Calculated properties

orthorhombic zirconium nickel silicide Zr2NiSi (#38) was studied in r²SCAN, where its electrons per atom (filled shells, Zr 4d) equals 3.1, its band centre from the Fermi level (filled shells, Zr 4d) equals -1.96 eV, its electrons per atom (filled shells, Ni 3d) equals 8.8, its band centre from the Fermi level (filled shells, Ni 3d) equals -2.30 eV, its electrons per atom (filled shells, Si 3p) equals 3.2 and its band centre from the Fermi level (filled shells, Si 3p) equals -3.00 eV. Within r²SCAN, tetragonal intermetallic Mg5In4Bi (#123) is found to have an electrons per atom (filled shells, In 5s) of 1.6, a band centre from the Fermi level (filled shells, In 5s) of -5.29 eV, an electrons per atom (filled shells, In 5p) of 2.7, a band centre from the Fermi level (filled shells, In 5p) of -2.95 eV, an electrons per atom (filled shells, Bi 6s) of 1.9 and a band centre from the Fermi level (filled shells, Bi 6s) of -11.20 eV. Within r²SCAN, monoclinic Y4IrSeS2 (#10) is found to have an electrons per atom (filled shells, Y 4d) of 2.0, a band centre from the Fermi level (filled shells, Y 4d) of -3.32 eV, an electrons per atom (filled shells, Ir 5d) of 8.1, a band centre from the Fermi level (filled shells, Ir 5d) of -2.64 eV, an electrons per atom (filled shells, Se 4p) of 4.6 and a band centre from the Fermi level (filled shells, Se 4p) of -4.74 eV. Na3In3TeS8 (R-3m) was studied in r²SCAN, where its electrons per atom (filled shells, In 5s) equals 0.9, its band centre from the valence band top (filled shells, In 5s) equals -6.33 eV, its electrons per atom (filled shells, In 5p) equals 1.6, its electrons per atom (filled shells, Te 5s) equals 2.0, its band centre from the valence band top (filled shells, Te 5s) equals -10.85 eV and its electrons per atom (filled shells, Te 5p) equals 3.0. Within r2SCAN+rVV10, monoclinic C13H10BF2N3 (#9) is found to have an electrons per atom (filled shells, C 2p) of 2.8, a band centre from the valence band top (filled shells, C 2p) of -4.85 eV, an electrons per atom (filled shells, H 1s) of 0.7, a band centre from the valence band top (filled shells, H 1s) of -6.68 eV, an electrons per atom (filled shells, B 2p) of 1.1 and a band centre from the valence band top (filled shells, B 2p) of -6.97 eV. Within r²SCAN, tetragonal intermetallic HfZr2In (#123) is found to have an electrons per atom (filled shells, In 5p) of 2.5 and a band centre from the Fermi level (filled shells, In 5p) of -2.46 eV. rhombohedral intermetallic Sc4MgIr2Cu (#166) was studied in r²SCAN, where its electrons per atom (filled shells, Sc 3d) equals 2.0, its band centre from the Fermi level (filled shells, Sc 3d) equals -2.27 eV, its electrons per atom (filled shells, Ir 5d) equals 8.1, its band centre from the Fermi level (filled shells, Ir 5d) equals -2.93 eV, its electrons per atom (filled shells, Cu 3d) equals 9.7 and its band centre from the Fermi level (filled shells, Cu 3d) equals -3.39 eV. Within r2SCAN+rVV10, monoclinic K2AgSbBr6 (#14) is found to have an electrons per atom (filled shells, Sb 5p) of 2.1, an electrons per atom (filled shells, Br 4p) of 5.5 and a band centre from the valence band top (filled shells, Br 4p) of -2.60 eV. Within r2SCAN+rVV10, triclinic C10H12Br2CuN4O2 (#2) is found to have an electrons per atom (filled shells, N 2p) of 3.3, a band centre from the valence band top (filled shells, N 2p) of -4.85 eV, an electrons per atom (filled shells, H 1s) of 0.7, a band centre from the valence band top (filled shells, H 1s) of -6.11 eV, an electrons per atom (filled shells, Br 4p) of 5.6 and a band centre from the valence band top (filled shells, Br 4p) of -1.54 eV. Within r2SCAN+rVV10, K3LiPu2S6 (C2/m) is found to have an electrons per atom (filled shells, K 3p) of 6.0, a band centre from the valence band top (filled shells, K 3p) of -13.21 eV, an electrons per atom (filled shells, Pu 6d) of 2.4, an electrons per atom (filled shells, Pu 5f) of 5.0, a band centre from the valence band top (filled shells, Pu 5f) of -1.32 eV and an electrons per atom (filled shells, S 3p) of 4.7. Within r²SCAN, ScTi2SnN (P4/mmm) is found to have an electrons per atom (filled shells, Sn 5p) of 3.3, a band centre from the Fermi level (filled shells, Sn 5p) of -3.24 eV, an electrons per atom (filled shells, N 2p) of 4.2 and a band centre from the Fermi level (filled shells, N 2p) of -5.16 eV. Within r2SCAN+U, Cs3WF6 (P4/mnc) is found to have an electrons per atom (filled shells, Cs 5p) of 6.0, a band centre from the valence band top (filled shells, Cs 5p) of -8.51 eV, an electrons per atom (filled shells, W 5d) of 3.8, a band centre from the valence band top (filled shells, W 5d) of -2.41 eV, an electrons per atom (filled shells, F 2p) of 5.7 and a band centre from the valence band top (filled shells, F 2p) of -4.80 eV. Within r²SCAN, Sc7AsS5 (Cmcm) is found to have an electrons per atom (filled shells, S 3p) of 4.7 and a band centre from the Fermi level (filled shells, S 3p) of -5.54 eV. Within r²SCAN, Ba3Nb16O23 (Cmmm) is found to have an electrons per atom (filled shells, Ba 5p) of 5.9, a band centre from the Fermi level (filled shells, Ba 5p) of -13.53 eV, an electrons per atom (filled shells, Nb 4d) of 3.4, a band centre from the Fermi level (filled shells, Nb 4d) of -3.62 eV, an electrons per atom (filled shells, O 2p) of 4.9 and a band centre from the Fermi level (filled shells, O 2p) of -5.79 eV. Within r²SCAN, rhombohedral strontium platinum aluminum phosphide Sr2Pt6AlP (#166) is found to have an electrons per atom (filled shells, Pt 5d) of 9.1, a band centre from the Fermi level (filled shells, Pt 5d) of -3.18 eV, an electrons per atom (filled shells, Al 3p) of 2.4, a band centre from the Fermi level (filled shells, Al 3p) of -3.36 eV, an electrons per atom (filled shells, P 3p) of 3.7 and a band centre from the Fermi level (filled shells, P 3p) of -5.27 eV. triclinic C20H36I2N4NiO2 (#2) was studied in r2SCAN+rVV10, where its electrons per atom (filled shells, N 2p) equals 3.0, its band centre from the valence band top (filled shells, N 2p) equals -6.39 eV, its electrons per atom (filled shells, H 1s) equals 0.7, its band centre from the valence band top (filled shells, H 1s) equals -5.96 eV, its electrons per atom (filled shells, Ni 3d) equals 8.8 and its band centre from the valence band top (filled shells, Ni 3d) equals -0.83 eV.